Simulation summary

Formula & Symmetry & Case & Method & Remark & Result \\
\hline
MgNiPtZn & F$\bar{4}$3m, no. 216 & - & SCAN & doubtful: the cells may be in different spin or electronic states, so their differences needn't come from the stated change & D(E) averaged from about 0.2 eV below to about 0.2 eV above E$_{F}$ 0.433 states/eV per atom; average v$_{F}$ 5.559 10⁵ m/s \\
Sr$_{6}$AlSb$_{2}$(10$\bar{1}$0) surface & P$\bar{6}$2m, no. 189 & 22.4 Å slab & BLYP & - & D(E) averaged from about 0.2 eV below to about 0.2 eV above E$_{F}$ 0.587 states/eV per atom \\
Ti$_{3}$STe$_{5}$ & P3m1, no. 156 & using the Hf$_{3}$STe$_{5}$ cell parameters & vdW-DF & - & D(E) averaged from about 0.2 eV below to about 0.2 eV above E$_{F}$ 0.547 states/eV per atom \\
CaPd$_{2}$Al & Pmmn, no. 59 & - & r²SCAN+rVV10 & doubtful & D(E) averaged from about 0.2 eV below to about 0.2 eV above E$_{F}$ 0.341 states/eV per atom \\
BaRhIrSn$_{2}$ & P4/nmm, no. 129 & - & HISS & doubtful: the k-mesh, or the interpolation on it, may be too coarse & D(E) averaged from about 0.2 eV below to about 0.2 eV above E$_{F}$ 0.429 states/eV per atom \\
BaIrRhB$_{2}$(100) surface & I$\bar{4}$m2, no. 119 & 7.8 Å slab & r²SCAN & - & D(E) averaged from about 0.2 eV below to about 0.2 eV above E$_{F}$ 0.309 states/eV per atom \\
Ti$_{3}$NiS$_{6}$ & R$\bar{3}$, no. 148 & - & GFN1-xTB (tight binding) & doubtful: it relaxed to a cell whose proportions differ from the given one's by over 8% & D(E) averaged from about 0.2 eV below to about 0.2 eV above E$_{F}$ 2.192 states/eV per atom \\
Ta$_{5}$Cr & C2/m, no. 12 & -1% [001] uniaxial strain & r²SCAN+rVV10 & - & D(E) averaged from about 0.2 eV below to about 0.2 eV above E$_{F}$ 1.137 states/eV per atom; energy relative to the unstrained structure 1.032 meV per atom; uniaxial stress σ (positive in tension) -1.893 GPa \\
Pt & R$\bar{3}$m, no. 166 & +1% equibiaxial strain in (0001) & GGA-PBEsol & - & D(E) averaged from about 0.2 eV below to about 0.2 eV above E$_{F}$ 1.911 states/eV per atom; average v$_{F}$ 3.296 10⁵ m/s; energy relative to the unstrained structure 3.909 meV per atom; average in-plane normal stress (+ tensile, − compressive) 3.409 GPa \\
SrNiSn$_{2}$Ge & I4mm, no. 107 & - & GGA-PBEsol & - & D(E) averaged from about 0.2 eV below to about 0.2 eV above E$_{F}$ 0.300 states/eV per atom; VRH shear modulus G 35.59 GPa; Young's modulus E in the Hill approximation 91.53 GPa; C11 115.1 GPa; C12 46.63 GPa; C13 49.83 GPa \\
TiPdNiGa & F$\bar{4}$3m, no. 216 & - & rSCAN & - & D(E) averaged from about 0.2 eV below to about 0.2 eV above E$_{F}$ 0.793 states/eV per atom; average v$_{F}$ 3.033 10⁵ m/s \\
ScTe & P6$_{3}$/mmc, no. 194 & P = 1.5 GPa & HLE17 & - & D(E) averaged from about 0.2 eV below to about 0.2 eV above E$_{F}$ 0.764 states/eV per atom \\